DFT results

DFT (r2SCAN) run on CaP5 in P2_1/m finished: CIE L* = 62, a* value = 1, CIE 1976 b* coordinate = -2, chroma (C*ab) = 3
DFT (r2SCAN) run on PtZnSn in F-43m finished: CIE L* = 88, a* value = -1, CIE 1976 b* coordinate = 39, chroma (C*ab) = 39
DFT (r2SCAN) run on MnNiCuGa in F-43m finished: CIE L* = 74, a* value = 5, CIE 1976 b* coordinate = 5, chroma (C*ab) = 7
DFT (r2SCAN) run on V2MoRu in P4/mmm finished: CIE L* = 82, a* value = 1, CIE 1976 b* coordinate = 1, chroma (C*ab) = 2
DFT (r2SCAN) run on Ti2NbAlC in P4/mmm finished: CIE L* = 75, a* value = -2, CIE 1976 b* coordinate = -5, chroma (C*ab) = 6
DFT (r2SCAN) run on EuCu4As2 in R-3m finished: CIE L* = 73, a* value = -1, CIE 1976 b* coordinate = 3, chroma (C*ab) = 3
DFT (r2SCAN) run on YCu11Al in C2/m finished: CIE L* = 84, a* value = 5, CIE 1976 b* coordinate = 4, chroma (C*ab) = 6
DFT (r2SCAN) run on ZrRhPdCu in F-43m finished: CIE L* = 76, a* value = 5, CIE 1976 b* coordinate = -3, chroma (C*ab) = 5
DFT (r2SCAN) run on La6AgIn5 in Cmmm finished: CIE L* = 80, a* value = -4, CIE 1976 b* coordinate = 2, chroma (C*ab) = 5
DFT (r2SCAN) run on MgZrRh2 in P4/mmm finished: CIE L* = 75, a* value = 3, CIE 1976 b* coordinate = 8, chroma (C*ab) = 9
DFT (r2SCAN) run on Ca2Pt7AlAs3 in I-4m2 finished: CIE L* = 79, a* value = -1, CIE 1976 b* coordinate = 6, chroma (C*ab) = 6
DFT (r2SCAN) run on Au5In3 in Cmcm finished: CIE L* = 91, a* value = 0.00, CIE 1976 b* coordinate = 1, chroma (C*ab) = 1